DFT results

Q: What does HSE06 give for ordered Zn0.375Hg0.625S [Pm]?
A: The formation energy is -0.47 eV/atom.

Task: estimate the HSE12s result for HfAuAl [F-43m].
Answer: calculated smallest direct gap 1.018 eV

Q: What does r2SCAN give for CsKPdH6 [F-43m]?
A: The elastic Debye temperature is 172.6 K.

Q: What does r2SCAN give for La4Co2Ag5 [P2/m]?
A: The electrons per atom (filled shells, Ag 4d) is 9.8 and the band centre from the Fermi level (filled shells, Ag 4d) is -5.15 eV.